First-principles data

RbKNaAuF6 in No. 216 by SevenNet-0 (machine-learned potential) -> volume of the conventional unit cell (Z = 4) 688.3 Å³
La2Zn4GaSi3 in P-4m2 by r2SCAN -> volume of the conventional unit cell (10 atoms) 188.6 Å³
TiF2 (titanium difluoride) in No. 225 by PBEsol -> volume of the conventional unit cell (12 atoms) 132.2 Å³
Ti4AlSiC2 in No. 187 by PET-OMat-S (machine-learned potential) -> volume of the conventional unit cell (8 atoms) 107.8 Å³